We ran r²SCAN+rVV10 on amorphous Zr₀.₅₇Sc₀.₃₅Sr₀.₀₈Ox (remark: a learned potential made the glass; this method failed its lab check; its conductivities tend to be low) and found that its κ_AF at room temperature is 1.02 W/(m·K) and its α(300 K) is 0.409 mm²/s.

When amorphous indium gallium zinc oxide (In₀.₆₃Ga₀.₂₇Zn₀.₁O₁.₄₅) is calculated with r²SCAN+rVV10 (remark: a learned potential made the glass; this method failed its lab check; its conductivities tend to be low), the κ_AF at room temperature is 0.779 W/(m·K) and the α(300 K) is 0.307 mm²/s.

We ran r²SCAN+rVV10 on amorphous Nb₀.₅₁Ti₀.₂₇La₀.₂₂Ox (remark: a learned potential made the glass; this method failed its lab check; its conductivities tend to be low) and found that its κ_AF at room temperature is 0.807 W/(m·K) and its α(300 K) is 0.354 mm²/s.

When amorphous Si-Y-O-N (cation ratio Si:Y = 94:6, N/(N+O) = 0.48) is calculated with r²SCAN+rVV10 (remark: a learned potential made the glass; this method failed its lab check; its conductivities tend to be low), the κ_AF at room temperature is 1.05 W/(m·K) and the α(300 K) is 0.539 mm²/s.

We ran r²SCAN+rVV10 on amorphous Zn38Ge30W20Ga12 oxide (remark: a learned potential made the glass; this method failed its lab check; its conductivities tend to be low) and found that its κ_AF at room temperature is 0.605 W/(m·K) and its α(300 K) is 0.266 mm²/s.

We ran r²SCAN+rVV10 on amorphous Zn₀.₅₆Ge₀.₃Sn₀.₁₄Ox (remark: a learned potential made the glass; this method failed its lab check; its conductivities tend to be low) and found that its κ_AF at room temperature is 0.746 W/(m·K) and its α(300 K) is 0.293 mm²/s.

When amorphous zirconium titanium oxide (Ti/(Zr+Ti) = 0.16) is calculated with r²SCAN+rVV10 (remark: a learned potential made the glass; this method failed its lab check; its conductivities tend to be low), the κ_AF at room temperature is 1.07 W/(m·K) and the α(300 K) is 0.419 mm²/s.

When amorphous Zr72Zn28 oxide is calculated with r²SCAN+rVV10 (remark: a learned potential made the glass; this method failed its lab check; its conductivities tend to be low), the κ_AF at room temperature is 1.00 W/(m·K) and the α(300 K) is 0.388 mm²/s.